formula	space group	system	functional	remark	result
rhombohedral RbPbCo2Br8	R-3	-	r2SCAN+U+rVV10	-	calculated energy gap including spin-orbit interaction 0.00 eV
rhombohedral Ba3Pt8Au	R3m	-	r²SCAN	-	calculated energy gap including spin-orbit interaction 0.00 eV
monoclinic La3CoBi	Pm	-	r2SCAN+rVV10	-	calculated energy gap including spin-orbit interaction 0.00 eV
orthorhombic BaAu5In2	Pnma	-	r²SCAN	-	calculated energy gap including spin-orbit interaction 0.00 eV
monoclinic Cr2Os3Ir3	Pm	-	r²SCAN	-	calculated energy gap including spin-orbit interaction 0.00 eV
trigonal FeTiIrO6	P-31c	-	r2SCAN+U	-	calculated energy gap including spin-orbit interaction 0.00 eV
tetragonal MgPt2Ga	P4/mmm	-	r²SCAN	-	calculated energy gap including spin-orbit interaction 0.00 eV
Ti6BTe2	P-62m	-	r²SCAN	-	calculated energy gap including spin-orbit interaction 0.00 eV
YbMnCoGe2	I-4m2	-	r²SCAN	-	calculated energy gap including spin-orbit interaction 0.00 eV
tetragonal YbOSe	P4/nmm	-	r²SCAN	-	calculated energy gap including spin-orbit interaction 0.00 eV
monoclinic Ba8IrV15O40(SeO3)8	Pm	-	HSE06	-	calculated energy gap including spin-orbit interaction 1.85 eV
monoclinic Y4Bi3Sb	P2/c	-	HSE06	-	calculated energy gap including spin-orbit interaction 0.00 eV
monoclinic Au5Sb	C2/m	-	HSE06	-	calculated energy gap including spin-orbit interaction 0.00 eV
orthorhombic Ir4AgB3	Pmmm	-	r²SCAN	-	calculated energy gap including spin-orbit interaction 0.00 eV
monoclinic NbNiTe2	P21/c	-	r2SCAN+rVV10	-	calculated energy gap including spin-orbit interaction 0.00 eV
KAgUS3	P21/m	-	r2SCAN+rVV10	-	calculated energy gap including spin-orbit interaction 0.40 eV
GaP1−xNx (x = 0.031)	F-43m	random-alloy phase	HSE06	-	calculated energy gap including spin-orbit interaction 2.21 eV; calculated bandgap bowing coefficient b 3.28 eV
tetragonal HfCo4Zn8	I4/mmm	-	r²SCAN	-	calculated energy gap including spin-orbit interaction 0.00 eV
cubic ErTl3	Pm-3m	-	r²SCAN	4f levels left out	calculated energy gap including spin-orbit interaction 0.00 eV
monoclinic NpPu2F8	C2/m	-	r2SCAN+U	-	calculated energy gap including spin-orbit interaction 0.00 eV
orthorhombic Pt3Bi2	Ibam	-	HSE06	-	calculated energy gap including spin-orbit interaction 0.00 eV
Ba4MgAu	P-1	-	r²SCAN	-	calculated energy gap including spin-orbit interaction 0.00 eV
triclinic Cd4GeSi3SbAs7	P1	-	HSE06	-	calculated energy gap including spin-orbit interaction 0.99 eV
Sr2Pd4BiSb3	P-4m2	-	HSE06	-	calculated energy gap including spin-orbit interaction 0.00 eV
MgTixGe1−xO3 (x = 0.25)	R-3	random-alloy phase	HSE06	-	calculated energy gap including spin-orbit interaction 5.42 eV
monoclinic Sr2AuP2	C2/m	-	HSE06	-	calculated energy gap including spin-orbit interaction 0.12 eV
tetragonal Eu3Ta2N6	I4/mmm	-	r²SCAN	-	calculated energy gap including spin-orbit interaction 0.00 eV
tetragonal Sc8Hf	I4/mmm	-	r²SCAN	-	calculated energy gap including spin-orbit interaction 0.00 eV
rhombohedral Hf3ZrNb8	R3m	-	r²SCAN	-	calculated energy gap including spin-orbit interaction 0.00 eV
monoclinic LaPt2Sn2	P21/m	-	r²SCAN	-	calculated energy gap including spin-orbit interaction 0.00 eV
tetragonal ScPdSn2	P4/mmm	-	r²SCAN	-	calculated energy gap including spin-orbit interaction 0.00 eV
orthorhombic MgZn7In8Al8O32	Fmm2	-	r2SCANh	-	calculated energy gap including spin-orbit interaction 3.23 eV; crystallographic density Dx 5.52 g/cm³; energy relative to competing phases 97 meV/atom